DFT results

With r2SCAN, we obtain for Sr3ScNb2O9 [P-3m1, trigonal] a wavelength of the reflectance dip of 650 nm and a reflectance at the dip of 4 %.
Calculations on hole transport in Mg2HfO4 [Fd-3m, cubic] with HSE06+SOC yield a Seebeck coefficient S at T = 600 K and doping concentration 1e+18 cm⁻³ of 828 μV K⁻¹, a Seebeck coefficient S at T = 600 K and doping concentration 1e+19 cm⁻³ of 630 μV K⁻¹, a Seebeck coefficient S at T = 600 K and doping concentration 1e+20 cm⁻³ of 431 μV K⁻¹ and a Seebeck coefficient S at T = 600 K and doping concentration 1e+21 cm⁻³ of 234 μV K⁻¹.
With r2SCAN+rVV10, we obtain for Na3LiNp2Se6 [C2/m, monoclinic] a hole effective mass at 3° from the c axis of 7.9 m_e, a hole effective mass along [010] of 11 m_e and a hole effective mass at 3° from the normal to the bc plane of 12 m_e.
With r2SCAN, we obtain for Ti2MnNiIr2Ga2 [P-4m2, tetragonal] a density of states at the Fermi level of 0.36 per eV per atom.
With r2SCAN+rVV10, we obtain for NaEuCl4 [P2/c, monoclinic] a N_v at 300 K of 9.1e+19 per cm³, an energy offset ΔE to the next same-spin valence band of 0.02 eV and an energy distance to the opposite-spin VBM of 0.17 eV.
With r2SCAN, we obtain for NaSr2TeO6 [P21/c, monoclinic] a magnetization of 0.083 T and a DOS spin polarization at E_F of -100 %.
Calculations on holes in chalcopyrite CuGaS2 [I-42d] with PBEsol on HSE06 bands+SOC yield a carrier drift mobility (300 K) of 97 cm² V⁻¹ s⁻¹, a weighted carrier mobility at 300 K of 78 cm² V⁻¹ s⁻¹, a diffusion coefficient D at 300 K of 2.5 cm²/s, a momentum relaxation time at 300 K of 49 fs, an acoustic-mode share of the electrical resistance to the nearest 5 per cent of 5 and a conductivity effective mass at 300 K of 0.89 m_e.
With r2SCAN+U, we obtain for Cr2WF8 [P-1, triclinic] an antiferromagnetic transition temperature of 70 K, a T_MF of 107 K, a paramagnetic Curie temperature θ_p of -97 K, a magnon band width of 23 meV, a maximum magnon velocity of 5.4 km/s and a velocity of the slowest spin waves of 3.4 km/s.